Crystal & Symmetry & Method & Result \\
\hline
nickeline (NiAs) & P63/mmc & PBE & unit-cell volume (4 atoms) 58.44 Å³; volume per atom 14.61 Å³ \\
H₆O₂ICl & R3m, No. 160 & HSE06+D3 & volume of the unit cell (hexagonal axes, 30 atoms) 433.7 Å³ \\
Hf₆GaBi₂ & P-62m, No. 189 & HSE06 & cell volume V (9 atoms) 198.4 Å³; volume per atom 22.04 Å³ \\
W2Mo2CrC5 & Cm & PBEsol & cell volume V (40 atoms) 394.7 Å³; volume per atom 9.868 Å³ \\
LiAgIn₄Se₆I₂ & P1, No. 1 & PET-MAD-S 1.6 (machine-learned potential) & cell volume V 431.7 Å³; number of formula units Z 1; volume per atom 30.83 Å³ \\
AlGeO₃ & P-31m, No. 162 & r²SCAN+rVV10 & volume of the unit cell 115.6 Å³; number of formula units Z 2 \\
KBe₂ScCl₈ & R-3, No. 148 & r²SCAN+rVV10 & unit cell volume (hexagonal axes) 813.6 Å³; number of atoms in the cell 36; volume per atom 22.60 Å³ \\
rock salt VN & Fm-3m, No. 225 & PBEsol & unit cell volume 68.03 Å³; number of formula units Z 4; volume per atom 8.504 Å³ \\
NaIrIn₅ & P4/mmm, No. 123 & r²SCAN & unit cell volume (Z = 1) 160.2 Å³ \\
Hg2NF & R3m & PBE+D3(BJ) & cell volume (hexagonal axes, Z = 3) 237.5 Å³ \\
V₂Tc₈Mn₆Ru₈AlSi₇ & Fm-3m, No. 225 & r²SCAN & conventional cell volume (128 atoms) 1649 Å³ \\
AuGaHfO₃ & P-1, No. 2 & r²SCAN & cell volume (Z = 4) 317.3 Å³ \\
ZnTe & P6₃/mmc, No. 194 & LDA & unit cell volume 90.16 Å³; number of formula units Z 2; volume per atom 22.54 Å³ \\
γ-PtI₄ & - & r²SCAN+rVV10 & unit cell volume (40 atoms) 1432 Å³ \\
Ag2S & Cmcm & PBE & volume of the conventional unit cell (Z = 4) 271.8 Å³; volume per atom 22.65 Å³ \\
A15 Zr₃Au & - & MACE-MPA-0 (machine-learned potential) & unit cell volume (Z = 2) 164.9 Å³; volume per atom 20.61 Å³ \\
Zr & Fm-3m, No. 225 & PET-OMAD-S (machine-learned potential) & unit cell volume 88.85 Å³; number of atoms in the cell 4; volume per atom 22.21 Å³ \\
Ti2Cd2O & P-3m1 & r²SCAN & volume of the conventional unit cell (Z = 1) 76.95 Å³; volume per atom 15.39 Å³ \\
Pd₅Au & C2/m, No. 12 & EAM (force field) & unit cell volume 181.0 Å³; number of atoms in the cell 12 \\
Y₂ThPd & Pnma, No. 62 & r²SCAN & unit cell volume 459.0 Å³; number of atoms in the cell 16 \\
KSr2AsI2 & P-6m2 & PBE+D2 & cell volume V (6 atoms) 229.0 Å³ \\
In3Te2Se2 & P-3m1 & r²SCAN+rVV10 & unit-cell volume 441.8 Å³; number of formula units Z 2 \\
Zr₅MnSb₃ & P-62m, No. 189 & r²SCAN & unit cell volume 380.9 Å³; number of formula units Z 2 \\
RbHf3N4 & R3m & PBEsol & unit cell volume (hexagonal axes, 24 atoms) 327.4 Å³ \\
Ti₅TaAu₂ & P-4m2, No. 115 & LDA & cell volume 126.4 Å³; number of atoms in the cell 8 \\
CaHN & I4mm & r²SCAN & conventional cell volume 70.20 Å³; number of formula units Z 2 \\
Kr & P6₃/mmc, No. 194 & r²SCAN+D4 & volume of the conventional unit cell (2 atoms) 92.09 Å³; volume per atom 46.05 Å³ \\
SrAlO₃ & Pm-3m, No. 221 & CHGNet 0.3.0 (machine-learned potential) & unit cell volume (5 atoms) 56.44 Å³ \\
OsOCl₂ & Immm, No. 71 & r²SCAN+rVV10 & unit cell volume (Z = 2) 145.8 Å³ \\
RbCaSbI₆ & P312, No. 149 & MACE-MPA-0+D3(BJ) (machine-learned potential) & conventional cell volume 412.3 Å³; number of atoms in the cell 9 \\
CuGa₃Sb₂Te₂ & P-4m2, No. 115 & PBEsol & unit cell volume 221.5 Å³; number of formula units Z 1 \\
NbCo3NiAg & Cc & PBEsol & unit cell volume 292.6 Å³; number of formula units Z 4; volume per atom 12.19 Å³ \\